Simulation summary

r²SCAN gives Na<sub>2</sub>PbGe<sub>2</sub>Te<sub>4</sub> (space group C2/m) a cell volume of 541.6 Å³ and a number of formula units Z of 2.